{"compound": "VW3Cr4", "space_group": "P4/mmm, No. 123", "method": "r2SCAN", "absorption of a small sphere in water (400 to 700 nm) [μm²/μm³]": 8.3, "absorption of a small sphere in water (700 to 1350 nm) [μm²/μm³]": 3.3}
{"compound": "Hf4IrPd", "space_group": "P4/mcc, No. 124", "method": "r2SCAN", "absorption of a small sphere in water (400 to 700 nm) [μm²/μm³]": 17, "absorption of a small sphere in water (700 to 1350 nm) [μm²/μm³]": 4.3}
{"compound": "La3Ag4Au4", "space_group": "Immm", "method": "r2SCAN", "absorption of a small sphere in water (400 to 700 nm) [μm²/μm³]": 31, "absorption of a small sphere in water (700 to 1350 nm) [μm²/μm³]": 5.4}
{"compound": "BaCa3Pt", "space_group": "Pmn21, No. 31", "method": "r²SCAN+rVV10", "absorption of a small sphere in water (400 to 700 nm) [μm²/μm³]": 52, "absorption of a small sphere in water (700 to 1350 nm) [μm²/μm³]": 7.1}
{"compound": "Ni3RuB2", "space_group": "C2/m, No. 12", "method": "r2SCAN", "absorption of a small sphere in water (400 to 700 nm) [μm²/μm³]": 17, "absorption of a small sphere in water (700 to 1350 nm) [μm²/μm³]": 4.1}
{"compound": "Ho5Tl3", "space_group": "P63/mcm, No. 193", "method": "r2SCAN", "absorption of a small sphere in water (400 to 700 nm) [μm²/μm³]": 21, "absorption of a small sphere in water (700 to 1350 nm) [μm²/μm³]": 5.6}
{"compound": "Cr3Mn", "space_group": "P4/mmm, No. 123", "method": "r2SCAN", "absorption of a small sphere in water (400 to 700 nm) [μm²/μm³]": 9.3, "absorption of a small sphere in water (700 to 1350 nm) [μm²/μm³]": 5.0}
{"compound": "La4AsP2S", "space_group": "Imma, No. 74", "method": "r²SCAN+rVV10", "absorption of a small sphere in water (400 to 700 nm) [μm²/μm³]": 9.9, "absorption of a small sphere in water (700 to 1350 nm) [μm²/μm³]": 9.2}
{"compound": "Mo2GeB", "space_group": "P63/mmc", "method": "r2SCAN", "absorption of a small sphere in water (400 to 700 nm) [μm²/μm³]": 13, "absorption of a small sphere in water (700 to 1350 nm) [μm²/μm³]": 5.0}
{"compound": "ordered TiIn0.5Ga0.5", "space_group": "P4/mmm, No. 123", "method": "r2SCAN", "absorption of a small sphere in water (400 to 700 nm) [μm²/μm³]": 15, "absorption of a small sphere in water (700 to 1350 nm) [μm²/μm³]": 6.4}
{"compound": "Mg5Ir2Cu", "space_group": "Pbam, No. 55", "method": "r2SCAN", "absorption of a small sphere in water (400 to 700 nm) [μm²/μm³]": 20, "absorption of a small sphere in water (700 to 1350 nm) [μm²/μm³]": 4.2}
{"compound": "HfZn3", "space_group": "R-3m, No. 166", "method": "r2SCAN", "absorption of a small sphere in water (400 to 700 nm) [μm²/μm³]": 18, "absorption of a small sphere in water (700 to 1350 nm) [μm²/μm³]": 5.0}
{"compound": "TiNbGeC", "space_group": "P-6m2, No. 187", "method": "r2SCAN", "absorption of a small sphere in water (400 to 700 nm) [μm²/μm³]": 14, "absorption of a small sphere in water (700 to 1350 nm) [μm²/μm³]": 6.1}
{"compound": "Ti2PdCu", "space_group": "I4/mmm", "method": "r2SCAN", "absorption of a small sphere in water (400 to 700 nm) [μm²/μm³]": 19, "absorption of a small sphere in water (700 to 1350 nm) [μm²/μm³]": 5.5}
{"compound": "Mg2AgAuGa", "space_group": "P21/m", "method": "r2SCAN", "absorption of a small sphere in water (400 to 700 nm) [μm²/μm³]": 14, "absorption of a small sphere in water (700 to 1350 nm) [μm²/μm³]": 3.3}
{"compound": "CaCuIn6", "space_group": "P4/mmm", "method": "r2SCAN", "absorption of a small sphere in water (400 to 700 nm) [μm²/μm³]": 9.7, "absorption of a small sphere in water (700 to 1350 nm) [μm²/μm³]": 3.3}